{"compound": "PbHBrF2", "space_group": "P21/m", "method": "r2SCAN", "energy above hull (E_hull) [meV atom⁻¹]": 19, "cohesive energy per atom [eV atom⁻¹]": 3.40, "crystal density [g/cm3]": 6.46, "formation enthalpy with spin-orbit coupling [eV atom⁻¹]": -1.686}
{"compound": "TmWO4Cl", "space_group": "P-1", "system": "T = 300 K", "method": "r2SCAN", "phonon frequency below which 50% of the heat is carried for a grain size of 100 nm [cm^-1]": 49, "phonon frequency below which 90% of the heat is carried for a grain size of 100 nm [cm^-1]": 221}
{"compound": "trigonal GeO2(01-11) deposited on CuAlTe2(110), fit 2", "method": "r²SCAN+rVV10", "shortest nearest-neighbour distance across the interface [angstrom]": 1.70}
{"compound": "Fe6CoSi", "space_group": "P4/mmm", "system": "+1% biaxial strain in the (110) plane", "method": "PBEsol", "net magnetization [Bohr magnetons per atom]": 1.77}